Q: What does r2SCAN give for AuRhV₂ (P4/mmm, #123)?
A: The mean Bader charge (V) is 1.01 e, the mean Bader charge (Rh) is -0.82 e and the mean Bader charge (Au) is -1.19 e.

Task: estimate the r2SCAN result for V2Ru5SiB2 (P4/mbm).
Answer: nearest neighbours (Ru–B) 2.14 Å, nearest neighbours (Ru–Si) 2.47 Å and nearest neighbours (V–B) 2.54 Å

Q: What does r2SCAN give for Al₈DyMn₄ (I4/mmm, #139)?
A: The shear modulus is 83.4 GPa, the Young's modulus is 194 GPa, the Poisson ratio is 0.16, the density is 4.95 g/cm³, the hydrostatic bulk modulus is 96.4 GPa and the universal anisotropy index is 0.10.

Q: What does r2SCAN give for Cu₃Ni₂Pd₃ (Immm, #71)?
A: The field gradient Vzz (Ni) is -4.44 ×10²¹ V/m², the field gradient's asymmetry (Ni) is 0.18, the quadrupole coupling size (Ni) is 17.4 MHz and the highest NQR line (Ni) is 8.75 MHz.

Q: What does BEEF-vdW give for AgCuO₄Pd (Imma, #74)?
A: The formation energy is -0.4 eV per atom.

Q: What does r2SCAN with HSE06 band edges give for interstitial Se in Zn3BeSe4 (I-42m) (in the growth that favours it most)?
A: The formation energy with Fermi level at valence band top (charge +2) is 1.94 eV, the formation energy with Fermi level at valence band top (charge +1) is 2.08 eV, the formation energy with Fermi level at valence band top (charge 0) is 2.53 eV and the formation energy with Fermi level at valence band top (charge -2) is 8.41 eV.

Q: What does r2SCAN give for AgAu6 (R-3)?
A: The computed band gap with spin-orbit coupling is 0.00 eV.

Q: What does rMS-RPBEl give for FeB-type TiSi (Pnma) (+3% shear strain between [010] and [001])?
A: The computed band gap is 0.0 eV.
When unstrained TiSi (Pnma) is measured, the band gap is 0 eV (metallic, no gap).